Calculated properties

Q: What does r2SCAN give for cubic Mg₆SnO₈ (space group Fm3̄m) (+0.75% (001) biaxial strain)?
A: The m_e* is 0.36 mₑ.

Q: What does r2SCAN give for rhombohedral RbBe₂(BO₃)F₂ (space group R32)?
A: The m_e* is 0.56 mₑ.

Q: What does HSE06 give for tetragonal ordered InP₀.₄As₀.₆ (space group I4̄m2)?
A: The m_e* is 0.04 mₑ.

Q: What does r2SCAN give for KLiPO3F·H2O (space group P21/c)?
A: The m_e* is 0.55 mₑ.